Computed values

Ba-Mg-Al compound BaMgAl (space group No. 139); HSE06 hybrid DFT; volume 32.1 Å³/atom
ScInN₂ (scandium indium nitride) (space group No. 166), (0001) plane strained biaxially by +0.75%; TASK; calculated VBM–CBM gap 1.97 eV